B<sub>2</sub>GaN<sub>2</sub>P (I-4m2) was studied in PBEsol, where its length of lattice vector a equals 2.976 Å, its c-axis length equals 12.93 Å, its density equals 4.361 g/cm³, its mean NN distance equals 1.772 Å, its distance from gallium to the closest atom in its first coordination shell equals 1.920 Å and its longest Ga–X distance (X = first-shell neighbor) equals 1.920 Å.
Within HSE12, the InIr<sub>4</sub>Sc<sub>5</sub> (101) surface (P4/mmm) (9.2 Å thick film) is found to have a calculated band gap of 0.00 eV.
Nb<sub>5</sub>Sn (Cmmm) was studied in r2SCAN+SOC, where its volume per atom equals 18.5 Å³/atom.
iron(II) molybdate (P$\bar{1}$) was studied in r2SCAN+U, where its net magnetic moment μ equals 0.00 μ_B/atom.
Within r²SCAN, the CaPtSn (001) surface (Pnma) (top layer Ca, then Pt) is found to have a workfunction of 3.06 eV.
Within r2SCAN+rVV10, C<sub>4</sub>H<sub>9</sub>Cl<sub>2</sub>N<sub>3</sub>Pt (C2/c) is found to have an E_above_hull of 148 meV per atom, a cohesive energy E<sub>c</sub> of 4.28 eV per atom, a density of 2.93 g/cm³ and a heat of formation with spin-orbit effects included of -0.326 eV per atom.
Within r2SCAN+SOC, ZnGa2TeSe3 (P1) is found to have a ratio of electrical conductivity to relaxation time along the highest-conductivity axis at 900 K without doping of 0.00025 ×10¹⁸ per Ω m s, a second-largest eigenvalue of the σ/τ tensor at zero doping and 900 K of 0.00013 ×10¹⁸ per Ω m s and a σ<sub>3</sub>/τ (undoped, 900 K) of 0.00012 ×10¹⁸ per Ω m s.
MnNa<sub>2</sub>Se<sub>4</sub>Sn (I-4) was studied in r²SCAN, where its electron effective mass equals 0.44 m_e.
Within r²SCAN, the Si 2p level in MnP-type IrSi (reference: silicon, in space group 227) is found to have a binding energy relative to the Fermi level of 99.41 eV, a chemical shift of the core level of 0.62 eV, an initial-state core-level shift of 0.71 eV and a screening contribution to the core-level shift of -0.10 eV.
As<sub>4</sub>Ra<sub>4</sub>Ti (P-43n) was studied in r2SCAN+rVV10, where its density equals 6.37 g/cm³, its decomposition energy (negative if stable) equals -57 meV per atom and its cohesive energy E<sub>c</sub> equals 3.89 eV per atom.
Within GFN1-xTB (tight binding), anatase (O<sub>2</sub>Ti) (under biaxial strain of -1% in the (100) plane) is found to have a calculated minimum vertical band gap of 1.714 eV. In the lab, unstrained O2Ti (anatase, I41/amd) shows a smallest direct gap of 3.5 eV.
Al<sub>2</sub>Ti (Cmmm) was studied in vdW-DF3-opt1, where its density of states within about 0.2 eV of the Fermi energy equals 0.434 states/eV per atom.
Within r2SCAN+rVV10, the (001) surface of NdThSb2 (I41/amd) is found to have a surface energy of 0.78 J m⁻².
Within MS-B86bl, BHf (Cmcm) is found to have a volume per atom of 12.9 Å³/atom.
Within r2SCAN+rVV10, Na2UO4 (P2/m) is found to have a density of 5.26 g/cm³, a decomposition energy (negative if stable) of 52 meV per atom and a cohesive energy E<sub>c</sub> of 5.59 eV per atom. As measured, Na2UO4 (orthorhombic, Fmmm) has a density of 5.51 g/cm³.
Within r²SCAN, Re3As7 (Im-3m) is found to have a spectral reflectance R(λ) at 450 nm of 55 %, a spectral reflectance R(λ) at 550 nm of 51 %, a spectral reflectance R(λ) at 633 nm of 51 % and a spectral reflectance R(λ) at 650 nm of 51 %.
Within r²SCAN, Ca4NiPt (C2/c) is found to have a DOS at E<sub>F</sub> of 0.49 per eV per atom.
Within r²SCAN, P<sub>2</sub>Ru<sub>2</sub>Y (I4/mmm) is found to have a mean Bader basin volume V<sub>Bader</sub> of Y of 14.3 Å3, a mean Bader basin volume V<sub>Bader</sub> of Ru of 16.2 Å3 and a mean Bader basin volume V<sub>Bader</sub> of P of 15.5 Å3.
AgO<sub>15</sub>V<sub>6</sub> (P-1) was studied in r2SCAN+U, where its DOS at E<sub>F</sub> equals 0.091 per eV per atom.
Ge<sub>2</sub>MnRhSr (I-4m2) was studied in HSE06, where its calculated band gap equals 0.00 eV.
Within r2SCAN+rVV10, P213 CoSi(111) on R-3m SmSI(0001) (remark: this method failed a lab check: work of separation) is found to have a work of interfacial separation of 0.47 J m⁻².
Within HSE06, B<sub>2</sub>Ba<sub>2</sub>MgS<sub>6</sub> (C2/m) is found to have a calculated band gap of 2.73 eV.
Fe<sub>5</sub>Hf (F-43m) (under uniaxial strain of +1.2% in the [110] direction) was studied in r²SCAN, where its lowest Γ-point phonon frequency excluding acoustic modes (imaginary reported as negative) equals 157.9 cm^-1.
Within r²SCAN, FGaO<sub>2</sub>Sn (P4mm) is found to have a DOS effective mass m<sub>d</sub>* of the conduction band of 0.67 m_e, an electron effective density of states (Nc) at 300 K of 1.4e+19 cm⁻³, an energy difference between the first and second conduction bands of 1.15 eV, an effective mass of a hole (m*<sub>h</sub>) of 1.7 m_e, a valence-band density-of-states effective mass of 4.2 m_e and an effective DOS N<sub>v</sub> (T = 300 K) of 2.1e+20 cm⁻³.
Within RPA@r2SCAN, GeHfLiRh (F-43m) is found to have an E<sub>f</sub> of -0.74 eV per atom.
Within r2SCAN+rVV10, Ba<sub>6</sub>S<sub>2</sub>Se<sub>3</sub>Te (C2/m) (for T = 300 K) is found to have a cutoff frequency for 50% of the phonon heat transport in 100 nm grains of 48 cm^-1 and a cutoff frequency for 90% of the phonon heat transport in 100 nm grains of 90 cm^-1.
Within r²SCAN, Cs<sub>2</sub>O<sub>8</sub>PdS<sub>2</sub> (P-1) is found to have a modulus of the sulfur nuclear quadrupole coupling e²Qq/h of 5.01 MHz and a highest zero-field quadrupole resonance frequency of the S nuclei of 2.73 MHz.
amorphous SiO2/HfO2 with an oxide layer of 75% Ba and 25% Mo was studied in r²SCAN (remark: a learned potential made the glass), where its Vth change equals -1.13 V, its thickness increment Δt equals 3.43 Å and its energy relative to the crystalline oxide, normalised per cation equals -1.42 eV.
CuNbNi (Imm2) was studied in r²SCAN, where its spectral reflectance R(λ) at 450 nm equals 58 %, its spectral reflectance R(λ) at 550 nm equals 53 %, its spectral reflectance R(λ) at 633 nm equals 54 % and its spectral reflectance R(λ) at 650 nm equals 55 %.
A neutral Ru-site vacancy (VRu) in Ru<sub>3</sub>Te<sub>8</sub> (R-3) (33-atom host supercell, Ru-rich regime) was studied in HSE06 (remark: doubtful: it includes the strain energy of another functional's geometry), where its energy of formation equals 1.82 eV.
Within r²SCAN, FeMgPd<sub>14</sub> (P4/mmm) is found to have a volume per atom of 14.8 Å³/atom.
A native Ge interstitial (Ge<sub>i</sub>) in beta-NaFeO2-type CdGeN<sub>2</sub> (in equilibrium with the competing phases the host would decompose into) was studied in r2SCAN with HSE06 band edges (remark: further charges may be stable), where its defect formation energy of the +1 charge state for E<sub>F</sub> at the valence band edge equals 3.92 eV.